Computed values

[rVV10] trigonal SnZr3SSe7 (space group P3m1): conventional cell volume = 311.6 Å³, number of atoms in the cell = 12
[SevenNet-0 (machine-learned potential)] orthorhombic EuAg3Hg2 (space group Cmmm): unit cell volume (12 atoms) = 286.9 Å³, volume per atom = 23.91 Å³
[MACE-MPA-0 (machine-learned potential)] cubic GeSiO3 (space group Pm-3m): volume of the unit cell (5 atoms) = 47.61 Å³
[r2SCAN] LiNdSn2O6 (space group Pmc21): unit cell volume = 246.6 Å³, number of atoms in the cell = 20
[HSE06] rhombohedral In4GaP4Sb (space group R3m): conventional cell volume (hexagonal axes, 30 atoms) = 790.0 Å³
[r2SCAN] tetragonal ZrCuGeSb (space group P4/nmm): unit cell volume (8 atoms) = 150.4 Å³
[PBEsol] tetragonal InAu2Sb (space group P4/mmm): cell volume V = 89.61 Å³, number of formula units Z = 1
[PBEsol] orthorhombic AgAl3 (space group Pmmn): volume of the unit cell (8 atoms) = 129.4 Å³, volume per atom = 16.17 Å³
[PET-OMAD-S (machine-learned potential)] TiSn2 (space group Fddd): conventional cell volume (Z = 16) = 1036 Å³
[LDA] tetragonal Nb4CrMoB4 (space group P4/m): unit-cell volume = 113.9 Å³, number of atoms in the cell = 10, volume per atom = 11.39 Å³
[rev-vdW-DF2] alpha-MoO3 (space group Pnma): volume of the unit cell (16 atoms) = 204.3 Å³
[HSE06+D3(BJ)] monoclinic V2CdCl6 (space group C2/m) (remark: not the ground state): unit cell volume = 398.0 Å³, number of atoms in the cell = 18